DFT results

At the r2SCAN+SOC level, Mg2Y2Au2AgZn [P-4m2] shows a unit-cell volume of 162.2 Å³ and a number of atoms in the cell of 8. According to r2SCAN, AlB2-type NbB2 [P6/mmm] has a unit-cell volume (3 atoms) of 27.69 Å³ and a volume per atom of 9.230 Å³. At the PBE level, cubic GaN shows a unit-cell volume of 94.16 Å³ and a number of formula units Z of 4. According to r2SCAN, Ir5Ge2B [I4/mcm] has a unit-cell volume (Z = 4) of 437.8 Å³ and a volume per atom of 13.68 Å³. At the r2SCAN+rVV10 level, CuGaSnSe4 [I-4] shows a unit-cell volume of 343.7 Å³ and a number of atoms in the cell of 14. At the PBEsol level, Sc3YGaN5 [Cm] shows a unit-cell volume (20 atoms) of 231.7 Å³. According to r2SCAN+rVV10, V2O5 [P21/m] has a unit-cell volume of 194.3 Å³, a number of atoms in the cell of 14 and a volume per atom of 13.88 Å³. According to PET-OMat-S (machine-learned potential), TiNbCo2Cu [Pmc21] has a unit-cell volume (10 atoms) of 137.8 Å³. According to PBE, V3CoB4 [Immm] has a unit-cell volume (16 atoms) of 152.8 Å³ and a volume per atom of 9.550 Å³. According to r2SCAN, rock-salt HfN has a unit-cell volume of 91.83 Å³, a number of atoms in the cell of 8 and a volume per atom of 11.48 Å³. At the vdW-DF3-opt1 level, CsTaOBrCl3 [P1] shows a unit-cell volume of 184.2 Å³ and a number of formula units Z of 1. According to r2SCAN, TiBe2C2 [Pnnm] has a unit-cell volume of 91.40 Å³, a number of atoms in the cell of 10 and a volume per atom of 9.140 Å³. According to OFR2, TaW2Ru [Fm-3m] has a unit-cell volume (Z = 4) of 250.2 Å³. At the r2SCAN+U level, Sr2V(BO3)2 [R-3m] shows a unit-cell volume (hexagonal axes) of 384.8 Å³ and a number of atoms in the cell of 33. At the PET-MAD-S 1.6 (machine-learned potential) level, In4PBiSb2 [Amm2] shows a unit-cell volume (16 atoms) of 532.3 Å³. According to r2SCAN+rVV10, Ge2OsTe2 [P21/c] has a unit-cell volume (Z = 2) of 221.5 Å³.